Calculated properties

La2Ti4O11 (C2/c) by DFT-r2SCAN -> Pugh ratio (K/G) 2.40, vl 6.71 km s⁻¹, transverse acoustic velocity 3.47 km s⁻¹, vm 3.89 km s⁻¹, θD 497 K, κph,min 1.4 W/(m·K)
C8H5NO (P21/c) by r2SCAN+rVV10 -> mean atoms-in-molecules (AIM) charge on C 0.25 e, mean atoms-in-molecules (AIM) charge on H 0.10 e, mean atoms-in-molecules (AIM) charge on O -1.18 e, mean atoms-in-molecules (AIM) charge on N -1.29 e
ZrTiInN (P-3m1) by DFT-r2SCAN -> modulus of elasticity in shear 94 GPa, Young's modulus 231 GPa
NiW3(PO4)6 (P1) by DFT-HSE06 -> calculated direct band gap 1.24 eV
BaYPt (P4/nmm) by DFT-r2SCAN -> shortest Y–Pt bond length 2.87 Å, shortest Ba–Pt bond length 3.21 Å
Ba2PdGa (P21/m), (10-1) slab by DFT-r2SCAN -> γ_surf 0.5 J m⁻²
RaCaFe4O7 (Cc) by derived from the RPA on the spins' coupling (on r2SCAN+U's orbitals) -> RPA stabilisation of the most favourable antiparallel state with respect to the ferromagnet 141 meV per magnetic atom
MgSi2B12 (Pnma) by DFT-r2SCAN -> lattice vibrational free energy at 50 K 116 meV/atom, lattice vibrational free energy at 100 K 116 meV/atom, lattice vibrational free energy at 200 K 114 meV/atom, lattice vibrational free energy at 298 K 108 meV/atom, lattice vibrational free energy at 600 K 64 meV/atom, lattice vibrational free energy at 1000 K -43 meV/atom